DFT results

[r²SCAN] ordered Ba0.5Ca0.5H2 [Pmn2_1]: unit-cell volume (12 atoms) = 182.3 Å³
[r²SCAN] Li15Ca5YF28 [P4mm]: unit cell volume = 495.4 Å³, number of atoms in the cell = 49
[r²SCAN] Co1 Na3 O2 [P4_2/mnm]: conventional cell volume = 401.3 Å³, number of atoms in the cell = 24
[r²SCAN] Cs2 P2 Pt1 [Pmma]: unit cell volume (10 atoms) = 356.7 Å³, volume per atom = 35.67 Å³
[HSE06] Cu5 Sn1 [C2/m]: unit cell volume (Z = 2) = 163.3 Å³
[SevenNet-0 (machine-learned potential)] Ag1 Co1 Cu1 Pt1 [Pmm2]: unit-cell volume = 57.40 Å³, number of atoms in the cell = 4
[SevenNet-0 (machine-learned potential)] Ba1 Cu1 O2 Se1 Sr1 [I4/mmm]: volume of the unit cell = 473.4 Å³, number of atoms in the cell = 24, volume per atom = 19.72 Å³
[r²SCAN+rVV10] Ir1 Sb1 Zn2 [R-3m]: cell volume V (hexagonal axes) = 437.3 Å³, number of atoms in the cell = 24
[r²SCAN] B1 Be1 Co1 [Cmcm]: unit cell volume = 92.64 Å³, number of formula units Z = 4
[MACE-MPA-0 (machine-learned potential)] rhombohedral LaNiO3: volume of the unit cell (hexagonal axes) = 356.3 Å³, number of formula units Z = 6
[HSE06] CdAlGeN3 [P21]: unit cell volume = 144.9 Å³, number of atoms in the cell = 12, volume per atom = 12.07 Å³
[HSE06+D3] S4 Sn1 Zr1 [C2/c]: volume of the conventional unit cell = 566.7 Å³, number of atoms in the cell = 24
[SCAN+rVV10] Se2 Te2 Ti1 W1 [P3m1]: conventional cell volume = 143.0 Å³, number of formula units Z = 1
[r²SCAN] Ir12Co2Ru [I4/m]: unit-cell volume (Z = 2) = 416.1 Å³, volume per atom = 13.87 Å³
[PBEsol] Hf1 In3 [I4/mmm]: unit cell volume = 342.2 Å³, number of atoms in the cell = 16
[SevenNet-0 (machine-learned potential)] Cd3 Te4 Zn1 [P-43m]: cell volume = 276.9 Å³, number of formula units Z = 1
[r²SCAN+U] Co3 Ge5 O20 Sb2 [Cmm2]: volume of the conventional unit cell (60 atoms) = 577.8 Å³
[PET-OMat-S (machine-learned potential)] Hg1 Te2 Zn1 [P6_3mc]: volume of the unit cell = 265.2 Å³, number of formula units Z = 2, volume per atom = 33.14 Å³
[PBE] Pd3 Pt1 Si8 Ti4 [Pm]: conventional cell volume (16 atoms) = 236.8 Å³
[r²SCAN] Re3 Ti5 [P4/mmm]: unit cell volume (Z = 1) = 125.6 Å³
[rev-vdW-DF2] molybdenum(VI) oxide (MoO3) [Cmcm]: conventional cell volume (16 atoms) = 203.6 Å³
[PBEsol] Li1 Na1 Te1 [Pnma]: conventional cell volume (12 atoms) = 287.4 Å³
[LDA] TiO2 [P3221]: unit cell volume = 173.5 Å³, number of atoms in the cell = 9
[r²SCAN] ordered Hf1.5Zr0.5Al [Fmm2]: unit cell volume (24 atoms) = 490.3 Å³
[r²SCAN] Cu3 Li1 O12 Rh6 [P-31m]: conventional cell volume (Z = 1) = 254.1 Å³
[r²SCAN] Ag2 Cu1 Y1 [Cmcm]: unit-cell volume (Z = 4) = 302.1 Å³
[r²SCAN+SOC] In3 Ti4 V1 [I4/mmm]: conventional cell volume = 285.9 Å³, number of formula units Z = 2
[r²SCAN] CsCrO3Cl [P21/c]: volume of the unit cell (Z = 4) = 547.2 Å³, volume per atom = 22.80 Å³
[MACE-MPA-0 (machine-learned potential)] cobalt distannide (CoSn2) [I4/mcm]: unit cell volume (12 atoms) = 222.8 Å³, volume per atom = 18.57 Å³
[r²SCAN+rVV10] Cd4 Ge3 Li1 Na7 S16 Sn1 [P1]: volume of the unit cell = 788.8 Å³, number of atoms in the cell = 32
[r²SCAN+SOC] N2 S2 Sr5 [C2/m]: conventional cell volume = 453.3 Å³, number of atoms in the cell = 18, volume per atom = 25.18 Å³
[r²SCAN] ordered CuS0.5Te0.5 [P-4m2]: unit cell volume = 82.60 Å³, number of atoms in the cell = 4